Simulation summary

Calculations on ZnTlN3O6 (R3, no. 146) with SevenNet-l3i5 (machine-learned potential) yield an elastic stiffness coefficient c44 of 7.25 GPa, a Poisson's ratio (Hill) of 0.327, a longitudinal wave speed cL in a polycrystal of 3.042 km s⁻¹, a transverse sound velocity vt of the polycrystalline aggregate of 1.543 km s⁻¹ and a ΘD (elastic) of 216.2 K.

Calculations on Pt2Al (I4/mmm, no. 139) with EAM (force field) (remark: doubtful: it relaxed to a cell whose proportions differ from the given one's by over 8%) yield an elastic stiffness coefficient c44 of 60.56 GPa, a Poisson's ratio (Hill) of 0.377, a longitudinal wave speed cL in a polycrystal of 4.191 km s⁻¹, a transverse sound velocity vt of the polycrystalline aggregate of 1.864 km s⁻¹ and a ΘD (elastic) of 253.1 K.

Calculations on Ta3S2 (I4/mmm) with HSE06+D3(BJ) yield an elastic stiffness coefficient c44 of 62.91 GPa and a Poisson's ratio (Hill) of 0.273.

Calculations on Nb4RuAlN2 (P-6m2, no. 187) with PET-MAD-S 1.6 (machine-learned potential) yield an elastic stiffness coefficient c44 of 61.08 GPa, a Poisson's ratio (Hill) of 0.321, a longitudinal wave speed cL in a polycrystal of 6.303 km s⁻¹, a transverse sound velocity vt of the polycrystalline aggregate of 3.239 km s⁻¹ and a ΘD (elastic) of 450.1 K.

With DFT-r2SCAN, we obtain for CsCl-type VRu (initial symmetry P4/mmm) an elastic stiffness coefficient c44 of 103.4 GPa, an energy relative to the CsCl-type phase of 0.00 meV atom⁻¹, a Poisson's ratio (Hill) of 0.356, a longitudinal wave speed cL in a polycrystal of 6.415 km s⁻¹, a transverse sound velocity vt of the polycrystalline aggregate of 3.032 km s⁻¹ and a ΘD (elastic) of 428.0 K.

With DFT-PBEsol, we obtain for rhodium (Fm-3m, no. 225) an elastic stiffness coefficient c44 of 212.1 GPa, a transverse sound velocity vt of the polycrystalline aggregate of 3.713 km s⁻¹ and a ΘD (elastic) of 515.7 K. Measurements on it find a C44 of 184 GPa (fcc, 300 K), a transverse speed of sound of 3470 m/s, or 3.47 km/s and a Debye temperature of 480 K (0 K).

With PET-OMAD-S+D3(BJ) (machine-learned potential), we obtain for Ga6Se5S (P3m1, no. 156) an elastic stiffness coefficient c44 of 14.78 GPa and a Poisson's ratio (Hill) of 0.250.

With PET-MAD-S 1.6 (machine-learned potential), we obtain for MoSiSb (P4/nmm, no. 129) an elastic stiffness coefficient c44 of 78.88 GPa and a Poisson's ratio (Hill) of 0.291.

Calculations on WRuNi2 (I4/mmm) with MACE-MPA-0 (machine-learned potential) yield an elastic stiffness coefficient c44 of 158.1 GPa, a Poisson's ratio (Hill) of 0.333, a longitudinal wave speed cL in a polycrystal of 5.686 km s⁻¹, a transverse sound velocity vt of the polycrystalline aggregate of 2.843 km s⁻¹ and a ΘD (elastic) of 406.6 K.

With SevenNet-l3i5 (machine-learned potential), we obtain for HfV2N (P4/nmm, no. 129) an elastic stiffness coefficient c44 of 50.10 GPa, a Poisson's ratio (Hill) of 0.327, a longitudinal wave speed cL in a polycrystal of 5.618 km s⁻¹, a transverse sound velocity vt of the polycrystalline aggregate of 2.846 km s⁻¹ and a ΘD (elastic) of 402.6 K.

With DFT-PBEsol, we obtain for Ag8Ga (I4/mmm, no. 139) (fixed Ag8Pb cell) an elastic stiffness coefficient c44 of 31.35 GPa, a Poisson's ratio (Hill) of 0.374, a longitudinal wave speed cL in a polycrystal of 3.261 km s⁻¹, a transverse sound velocity vt of the polycrystalline aggregate of 1.465 km s⁻¹ and a ΘD (elastic) of 188.6 K.

With SevenNet-l3i5 (machine-learned potential), we obtain for Hf3AuCu2 (P4/mmm, no. 123) an elastic stiffness coefficient c44 of 43.47 GPa, a Poisson's ratio (Hill) of 0.409, a longitudinal wave speed cL in a polycrystal of 3.640 km s⁻¹, a transverse sound velocity vt of the polycrystalline aggregate of 1.425 km s⁻¹ and a ΘD (elastic) of 183.4 K.